First-principles data

Formula	Symmetry	Functional	Remark	Result
N₂PtSr₃	Pnma, orthorhombic	r2SCAN	-	net magnetic moment 0.00 μB per formula unit
CoNiPd₄Sn₂	Amm2, orthorhombic	OFR2	another spin order may be lower	total spin moment 1.55 μB per formula unit
CrFe2Pd	Fm-3m	TASK	not the ground state	magnetic moment 10.60 μB per formula unit
Pb8ZrTi7O24	Pm-3m	HSE06	-	magnetic moment per formula unit 0.00 μB
Na₂O₁₂Sb₅	R3, rhombohedral	r2SCAN	-	net moment 0.00 μB/formula unit
D022 Pd₃Ta	I4/mmm, tetragonal	LDA	-	magnetic moment per formula unit 0.00 μB
GaMn₄Nb₄Ni₄Tl₃	P4̄3m, cubic	PBEsol+SOC	not the ground state	total spin moment 6.26 μB per formula unit
Ce₂In₂LiZn	P6̄m2, hexagonal	PBE	another spin order may be lower	total magnetic moment per formula unit 1.70 μB
Fe₇O₈	R3̄m, rhombohedral	PBEsol	another spin order may be lower	total spin moment 4.32 μB/formula unit
NbSi₂Zr	P1̄, triclinic	r2SCAN	-	net magnetic moment 0.00 μB/formula unit
BaCu2O4	Pnma	PBEsol	-	total spin moment 0.00 μB per formula unit
CoIrLa₈Pt₂	P2/m, monoclinic	r2SCAN	-	magnetic moment per formula unit 0.00 μB
Eu2Ru2O7	Fd-3m	r2SCAN	the magnetic order is undecided	net magnetic moment 12.2 μB per formula unit
Mo₂S₄Ti	C2/m, monoclinic	r2SCAN	-	net magnetic moment 0.00 μB per formula unit
Cl₂Zn	Ibam, orthorhombic	HSE06+D3	-	net magnetic moment 0.00 μB per formula unit
EuGdMg₂	P4/mmm, tetragonal	r2SCAN	-	net moment 0.00 μB per formula unit